SrLaInO4 (Pca21), Mg on In's site, in the growth that favours it most by r²SCAN with HSE06 band edges (remark: further charges may be stable) -> E_form at the VBM (q = +1) 1.24 eV, E_form at the VBM (q = -1) 2.00 eV